Simulation summary

Compound; Space group; Case; Theory; Grain-interior phonon thermal conductivity parallel to a at 100 nm grain size [W/m-K]; Lattice thermal conductivity along the b axis within a single 100 nm grain [W/m-K]; Lattice thermal conductivity κL of an individual 100 nm crystallite along the c axis [W/m-K]
trigonal BaRhAsO6; P312; at 300 K; r²SCAN; 6.3; 6.3; 2.5
rhombohedral magnesium sulfide; R3m; at 600 K; r²SCAN; 9.9; 9.9; 8.8